According to r2SCAN, Ta on W's site in amorphous WO3 (mean over sites, Fermi level at the valence band's top, against bcc Ta and bcc W) (remark: the same calculation in HSE06 failed its lab check; a learned potential made the glass) has a defect formation energy (q = 0) of -0.40 eV, a defect formation energy (q = -1) of 0.01 eV, a defect formation energy (q = -2) of 2.71 eV and a defect formation energy (q = -3) of 5.66 eV.